Calculated properties

1. Cu6La12O25 (C2, no. 5): r2SCAN meta-GGA energy above the convex hull 40 meV per atom, E_coh per atom 6.08 eV/atom, density 7.10 g/cc
2. TmTbS2Br2 (Pmm2, no. 25): r2SCAN+rVV10 intralayer electron effective mass 0.76 mₑ, electron density-of-states effective mass 0.95 mₑ, conduction-band effective DOS at 300 K 2.3e+19 cm^-3, energy offset of the second conduction band from the first 0.19 eV, effective mass of holes 0.57 mₑ, in-plane effective mass of holes 0.38 mₑ
3. Sc3RhN (Cmcm): r2SCAN meta-GGA real part of the dielectric function at 633 nm -0.55, Im(ε) at 633 nm 10
4. Y2Ga3Al3 (R-3m): r2SCAN meta-GGA modulus of rigidity 44.5 GPa, E-modulus 111 GPa, Poisson ratio 0.24, density 5.03 g/cc, bulk modulus −V(∂P/∂V) 71.7 GPa, universal anisotropy index A^U 0.49
5. Ba2MgAg6Al (R-3m): r2SCAN meta-GGA magnitude of C_Q(Mg) 10.9 MHz, highest ν_NQR(Mg) 3.28 MHz, principal component of the electric field gradient at the silver site -7.91 ×10²¹ V/m², Ag-site field-gradient asymmetry parameter 0.63, principal component of the electric field gradient at the aluminum site 2.11 ×10²¹ V/m², Al-site field-gradient asymmetry parameter 0.00
6. CsNH2 (P1, no. 1): r2SCAN meta-GGA splitting of the top two valence bands 1.94 eV
7. Sc6WO12 (R-3): r2SCAN meta-GGA energy above the convex hull 0.0 meV per atom, E_coh per atom 7.05 eV/atom, density 4.98 g/cc, formation enthalpy with spin-orbit coupling -3.557 eV/atom [measured: formation enthalpy -6577.2 kJ/mol]
8. ordered Ga0.6Al0.4P0.8Sb0.2 (Imm2, no. 44), +4.5% biaxial strain in the (001) plane: OFR2 direction-averaged hole mass m_h (harmonic mean) 0.244 mₑ